Simulation summary

| formula | space group | theory | cell volume V (hexagonal axes) [Å³] | number of atoms in the cell | volume per atom [Å³] |
|---|---|---|---|---|---|
| SrSb3O6 | R-3 | r2SCAN | 906.6 | 60 | 15.11 |